Simulation summary

AuAg2F (R3m) by DFT (r2SCAN) → volume of the unit cell (hexagonal axes) 185.4 Å³, number of atoms in the cell 12
GaIn3Sb4 (I-42m) by HSE06+D3 → cell volume (16 atoms) 509.3 Å³
Mo2W2SeTe7 (P3m1) by r2SCAN+rVV10 → volume of the conventional unit cell (12 atoms) 301.4 Å³, volume per atom 25.12 Å³
Zr3N4 (P6_3/m) by DFT (r2SCAN) → unit cell volume 238.3 Å³, number of atoms in the cell 14, volume per atom 17.02 Å³